We ran r2SCAN+U on a (111̄)-oriented surface of FeO (space group C2/c, monoclinic) (terminated by O over 2 Fe) and found that its outward relaxation of surface O atoms relative to the slab center is -0.18 Å. We ran r2SCAN+rVV10 on a (010)-oriented surface of BaMg₂Se₃ (space group Immm, orthorhombic) (terminated by BaMg₂Se₃ over BaMg₂Se₃) and found that its outward relaxation of surface Ba atoms relative to the slab center is -0.27 Å and its outward relaxation of surface Mg atoms relative to the slab center is -0.11 Å. We ran r2SCAN+rVV10 on a (0001)-oriented surface of SrCa₂P₂ (space group P3̄m1, trigonal) (terminated by Ca over P) and found that its outward relaxation of surface Ca atoms relative to the slab center is 0.01 Å. When a (113)-oriented surface of LaIrSiP (space group P4/nmm, tetragonal) (terminated by P (out of LaP) over La (out of LaP) and Si) is calculated with r²SCAN, the outward relaxation of surface P atoms relative to the slab center is -0.02 Å. When a (101)-oriented surface of rutile-type IrO₂ (terminated by O over Ir) is calculated with r²SCAN, the outward relaxation of surface O atoms relative to the slab center is -0.06 Å. When a (100)-oriented surface of Ba₄CaB₃N₆ (space group Im3̄m, cubic) (terminated by half a plane of Ba over N) is calculated with r²SCAN, the outward relaxation of surface Ba atoms relative to the slab center is -0.09 Å. We ran r²SCAN on a (010)-oriented surface of Gd₂WO₆ (space group P2₁2₁2₁, orthorhombic) (terminated by Gd over O) and found that its outward relaxation of surface Gd atoms relative to the slab center is -1.32 Å. When a (101̄0)-oriented surface of Y₃Mg₃IrPd₂ (space group P6̄2m, hexagonal) (terminated by Y over Pd) is calculated with r²SCAN, the outward relaxation of surface Y atoms relative to the slab center is -0.17 Å. When a (001)-oriented surface of BaAgInGe₂ (space group I4̄m2, tetragonal) (terminated by half a plane of Ba over Ge) is calculated with r²SCAN, the outward relaxation of surface Ba atoms relative to the slab center is -0.21 Å. We ran r²SCAN on a (010)-oriented surface of α-FeP₄ (terminated by half a plane of Fe over 2 P, 2 P and Fe) and found that its outward relaxation of surface Fe atoms relative to the slab center is -1.11 Å. We ran r2SCAN+rVV10 on a (001)-oriented surface of KSbS₂ (space group C2/c, monoclinic) (terminated by S over KSb) and found that its outward relaxation of surface S atoms relative to the slab center is -0.02 Å. When a (010)-oriented surface of ordered Ga₁.₇₅Al₀.₂₅O₃ (space group P1̄, triclinic) (terminated by O over Ga, O and Ga) is calculated with r²SCAN, the outward relaxation of surface O atoms relative to the slab center is 0.05 Å.